Computed values

## GeSiSn2 [Pmm2]
GFN1-xTB (tight binding) results
unit cell volume: 110.5 Å³
number of formula units Z: 1

## NbO5Ta [Cmcm]
PBE results
unit cell volume: 533.8 Å³
number of atoms in the cell: 28

## cubic CMo [Fm-3m]
r2SCAN results
unit cell volume (Z = 4): 82.82 Å³
volume per atom: 10.35 Å³

## NNiSY [R-3m]
HSE06+D3(BJ) results
unit cell volume (hexagonal axes): 381.0 Å³
number of atoms in the cell: 24

## GeO6Sn3 [R3]
LDA results
unit cell volume (hexagonal axes): 464.2 Å³
number of formula units Z: 3

## Sc3Te4 [R3m]
vdW-DF-cx results
unit cell volume (hexagonal axes): 583.8 Å³
number of atoms in the cell: 21

## Ta5NbMn6C2 [I41md]
r2SCAN results
unit cell volume (56 atoms): 785.7 Å³
volume per atom: 14.03 Å³

## Gd3CuSiS7 [P63]
r2SCAN results
unit cell volume: 493.0 Å³
number of atoms in the cell: 24

## AlPd3 [Pm-3m]
r2SCAN results
unit cell volume (Z = 1): 58.19 Å³

## Ca3Cu4Sr [P3m1]
r2SCAN results
unit cell volume: 220.7 Å³
number of formula units Z: 1

## Cd5MgS4Te2 [P3m1]
PBEsol+D3(BJ) results
unit cell volume: 316.9 Å³
number of formula units Z: 1

## alpha-BW
TM results
unit cell volume (Z = 8): 165.1 Å³

## Au2Zr [I4/mmm]
HSE06+D3 results
unit cell volume (6 atoms): 106.8 Å³

## CLa2Se [P63/mmc]
r²SCAN+D3(BJ)-ATM+SOC results
unit cell volume (Z = 2): 198.5 Å³

## ScBiSb2S3Te3 [Pm]
rev-vdW-DF2 results
unit cell volume (10 atoms): 286.2 Å³

## CoPt3Si4Sr2 [P-4m2]
r2SCAN results
unit cell volume: 178.8 Å³
number of formula units Z: 1

## MoSe2 [P-6m2]
GFN1-xTB (tight binding) results
remark: doubtful: it relaxed to a cell whose proportions differ from the given one's by over 8%
unit cell volume: 186.8 Å³
number of atoms in the cell: 9

## Cs2KSb [Cmcm]
PBE results
unit cell volume (Z = 4): 901.1 Å³

## F5ORuTl2 [I4mm]
r2SCAN results
unit cell volume: 313.2 Å³
number of formula units Z: 2

## N2NbV [P3m1]
LDA results
unit cell volume (4 atoms): 45.85 Å³

## AlCuMg2Se4 [I-42m]
PET-OMAD-S (machine-learned potential) results
unit cell volume (Z = 2): 377.9 Å³

## wurtzite CSi
r²SCAN+D4 results
unit cell volume (4 atoms): 41.01 Å³
volume per atom: 10.25 Å³

## BaO6V2 [Pbam]
r²SCAN+rVV10 results
unit cell volume (Z = 2): 231.1 Å³
volume per atom: 12.84 Å³

## AsV [I41md]
PET-OMAD-S (machine-learned potential) results
unit cell volume (Z = 4): 117.3 Å³

## HgO [P3221]
r²SCAN+D3(BJ)-ATM results
unit cell volume (6 atoms): 98.65 Å³
volume per atom: 16.44 Å³

## LaMg2TaO6 [Pc]
r2SCAN results
unit cell volume (20 atoms): 237.4 Å³

## AlMnS2ScSe2 [P1]
PBEsol results
unit cell volume (Z = 1): 171.2 Å³
volume per atom: 24.46 Å³

## Mg2OS3Zn2 [Cm]
r2SCAN results
unit cell volume: 293.3 Å³
number of formula units Z: 2

## C2TaV [R-3m]
PET-MAD-S 1.6 (machine-learned potential) results
unit cell volume (hexagonal axes): 120.5 Å³
number of formula units Z: 3

## Fe3NiSi [P213]
r2SCAN results
unit cell volume (20 atoms): 231.2 Å³
volume per atom: 11.56 Å³

## Ga6NiRh5 [C2/m]
r2SCAN results
unit cell volume (Z = 2): 319.9 Å³

## LaZnAlGaSn [P4mm]
r2SCAN results
unit cell volume (20 atoms): 441.9 Å³
volume per atom: 22.10 Å³